Simulation summary

[r2SCAN+rVV10] tetragonal YbScAs [I4/mmm] (remark: the magnetic order is undecided): maximum atomic magnetic moment μ_max = 0.42 μB, magnetization = 0.12 T, magnitude of the spin polarisation P at the Fermi energy = 53 %, energy advantage of parallel spin alignment over the best alternative arrangement = 4 meV per magnetic atom
[HSE06 hybrid DFT] monoclinic indium(III) hydroxide [Cc]: theoretical VBM–CBM gap = 4.7 eV; vs measured: In(OH)3 (Im-3): band gap = 5.15 eV